DFT results

crystal; space group; method; result
NbMnNi; Imma; r2SCAN; bulk resistivity times mean free path along the axis where the product is largest 17.7 ×10⁻¹⁶ Ω m²
tetragonal Al2Rh2NiCrTi2; P-4m2; r2SCAN; "bulk resistivity times mean free path along the axis where the product is largest 20.2 ×10⁻¹⁶ Ω m²; degree of transport spin polarisation 20 %"
tetragonal BiPd2Y5; I4/mcm; r2SCAN; bulk resistivity times mean free path along the axis where the product is largest 35.8 ×10⁻¹⁶ Ω m²
orthorhombic Al4Cu2Sc5; Pbam; r2SCAN; bulk resistivity times mean free path along the axis where the product is largest 65.9 ×10⁻¹⁶ Ω m²
monoclinic Rh2Ca2Sr3; C2/m; r2SCAN; bulk resistivity times mean free path along the axis where the product is largest 42.9 ×10⁻¹⁶ Ω m²
MnPt6Ga; P4/mmm; r2SCAN; "bulk resistivity times mean free path along the axis where the product is largest 8.55 ×10⁻¹⁶ Ω m²; degree of transport spin polarisation 11 %"
rhombohedral W3V3Ge2; R32; r2SCAN; bulk resistivity times mean free path along the axis where the product is largest 18.5 ×10⁻¹⁶ Ω m²
tetragonal Sn4ZnRh3La2; P-4m2; r2SCAN; bulk resistivity times mean free path along the axis where the product is largest 30.2 ×10⁻¹⁶ Ω m²